Simulation summary

O₁₄PtSi₂Sr₈ [C2], O vacancy, Wyckoff 4c, x = 0.04, y = 0.5, z = 0.76
functional: r²SCAN with HSE06 band edges
remark: further charges may be stable
zero-phonon transition energy for electron capture by the q = +1 defect: 2.94 eV
structural relaxation energy after a defect of charge +1 captures an electron: 0.85 eV
avg. phonon energy (e⁻ capture at q = +1): 64 meV
lower bound on the HR factor for electron capture at charge +1: 13.3
classical activation energy for non-radiative electron capture by a centre of charge +1: 1.28 eV
emission maximum assuming radiative electron capture by a center of charge +1: 2.09 eV

LuO₄Ta [I4₁/a], native O interstitial
functional: r²SCAN with HSE06 band edges
remark: further charges may be stable
zero-phonon transition energy for electron capture by the q = 0 defect: 3.56 eV
structural relaxation energy after a defect of charge 0 captures an electron: 3.07 eV

Ga₂GeMgN₄ [I4̄2m], Ce-on-Mg substitution
functional: r²SCAN with HSE06 band edges
remark: further charges may be stable
zero-phonon transition energy for electron capture by the q = +2 defect: 1.81 eV
structural relaxation energy after a defect of charge +2 captures an electron: 0.43 eV
emission maximum assuming radiative electron capture by a center of charge +2: 1.39 eV

SrCaNF [R3m], N on F's site
functional: r²SCAN with HSE06 band edges
remark: further charges may be stable
zero-phonon transition energy for electron capture by the q = -1 defect: 1.55 eV
structural relaxation energy after a defect of charge -1 captures an electron: 0.58 eV
avg. phonon energy (e⁻ capture at q = -1): 45 meV
lower bound on the HR factor for electron capture at charge -1: 12.9
classical activation energy for non-radiative electron capture by a centre of charge -1: 0.40 eV
emission maximum assuming radiative electron capture by a center of charge -1: 0.96 eV